Simulation summary

We ran r²SCAN on the (21-31) surface of PbMo6S8 (space group R-3) and found that its surface energy is 0.53 J/m².

We ran r²SCAN on SrCa2TeO6 (space group P-1, No. 2) and found that its calculated least direct gap is 4.43 eV.

When orthorhombic LaMnO3 is calculated with r²SCAN, the largest atomic moment is 3.39 μB. Experiment gives it an ordered moment of 3.7 μB (for Mn).

When EuSrO2 (space group Pm, No. 6) is calculated with GGA-PBE, the density of states within about 0.4 eV of the Fermi level is 0.532 states/eV per atom, the spin polarisation near the Fermi level is 81.77 %, the largest spin moment on one atom is 6.592 μB and the energy relative to the P2/m order is -3.035 meV/atom.

When Zr3Cu2Zn4 (space group I41/amd) is calculated with r²SCAN, the energy of formation is -0.30 eV per atom.

When HfNbC2 (space group P-6m2, No. 187) is calculated with GGA-PBEsol, the resistivity times mean free path, ρλ (along c) is 12.39 10⁻¹⁶ Ω m².

We ran r2SCAN+rVV10 on NaCdBi (space group Pnma, No. 62) and found that its volume is 28.1 Å³ per atom.

We ran HSE06, on the structure from r2SCAN, of the electrons alone, at long wavelengths on NaAlF4 (space group P21/m, No. 11) and found that its refractive index in HSE06 is 1.364 and its birefringence in HSE06 is 0.011.